First-principles data

According to r2SCAN+rVV10, Na2MgSnTe4 (space group No. 82) has a conventional cell volume of 576.2 Å³, a number of atoms in the cell of 16 and a volume per atom of 36.01 Å³.